Simulation summary

According to DFT-PBEsol, Cd2 In2 S8 Zn3 in F222, No. 22 (-3.6% biaxial strain in the (001) plane, other dimensions held) (remark: without LO-TO splitting) has a highest phonon wavenumber at q = 0 (without LO–TO splitting) of 351 1/cm. At the DFT-r2SCAN level, Ba2 O6 Pt1 Zn1 in Fm-3m, No. 225 shows a formation energy from the elements of -1.80 eV atom⁻¹.